Task: estimate the r2SCAN+rVV10 result for CaAgBi2 (space group P4/nmm).
Answer: unit cell volume 214.2 Å³ and number of formula units Z 2

Q: What does r2SCAN meta-GGA give for Ca2IrPtZn (space group Cm)?
A: The unit cell volume (10 atoms) is 204.8 Å³.